## ordered FeSn0.5Si1.5 in I4mm
LAK results
net spin moment: 0.4 μB per atom

## AgBI4 in I-4
r2SCANh results
net spin moment: 0.0 μB per atom